Computed values

Compound	Symmetry	Case	Method	Static permittivity, as AMSET was given it	Polar phonon's effective energy [meV]
Cd2ZnTe2S	Cmc21	-	phonons at Γ and the response to a field (r²SCAN+rVV10)	10.3	25
Ag₂GeMgS₄	Pc, #7	temperature: 600, bands: hse06, carriers: electrons, doping: 19	phonons at Γ and the response to a field (r²SCAN)	8.0	34